DFT results

crystal & space group & case & theory & remark & computed band gap [eV] & expt. \\
\hline
AlTeAt & P$\bar{1}$ & - & optB86b-vdW & - & 1.18 & - \\
MgHgS2 & P-4m2 & - & HSE06 & - & 2.08 & - \\
chalcopyrite CuAlSe2 & I-42d & +3% biaxial strain in the (100) plane & MS-B86bl & - & 1.16 & unstrained CuAlSe2 (chalcopyrite, I-42d): band gap 2.71 eV \\
In2Ga4O9 & P63/mcm & - & HSE06 & - & 3.37 & - \\
AlB2-type chromium diboride & P6/mmm & uniaxial strain ε = +0.5% along [0001] & LDA & - & 0.00 & unstrained CrB2 (P6/mmm): band gap 0 eV (a metal, no gap) \\
Cu$_2$CrSe$_4$ & P$\bar{4}$2m & - & HSE06 & - & 0.82 & - \\
LiCu$_2$PS$_4$ & Pmn2$_1$ & - & DD-RSH-CAM with spin-orbit coupling & - & 3.32 & - \\
monoclinic Ba2UP2O10 & C2/m & +1.5% (100) biaxial strain & DD-PBE0 & - & 6.29 & - \\
Pr$_2$MnCoC$_2$ & P4$_2$/mcm & - & r2SCAN & 4f levels left out & 0.00 & - \\
NiSnOS & P-1 & - & HSE06 & - & 1.53 & - \\
La$_4$Zn$_2$In & R$\bar{3}$m & - & r2SCAN+SOC & - & 0.00 & - \\
AgMg$_2$PuO$_6$ & R3 & - & HSE06 & - & 1.81 & - \\
PbGd$_2$S$_4$ & I$\bar{4}$2d & - & HSE06 & - & 2.75 & - \\
NiRh$_2$Sb$_3$ & P$\bar{6}$m2 & - & r2SCAN+rVV10 & - & 0.00 & - \\
SrEu$_3$Mg$_4$ & P4/mmm & - & HSE06 & - & 0.00 & - \\
Mo$_3$P$_2$ & Pnma & - & r2SCAN & - & 0.00 & - \\
ordered RuGe$_{0.2}$Si$_{0.8}$ & P4/mmm & - & HSE06 & - & 0.00 & - \\
K2ZnSi4O10 & P212121 & - & HSE06 & - & 6.20 & - \\
CoFe$_8$ & I4/mmm & - & HISS & - & 0.00 & - \\
Na5MnO4 & Pmn21 & - & HSE06 & - & 3.04 & - \\
C3H7MnNO7 & P212121 & - & HSE06 & - & 4.93 & - \\
Ba$_3$Si$_4$ & Immm & - & r2SCAN & - & 0.00 & - \\
Ca$_2$AgBiSe$_4$ & P2/m & - & HSE06 & - & 1.55 & - \\
Cs2AgPdBr5 & P4/mmm & - & HSE06 & - & 1.05 & - \\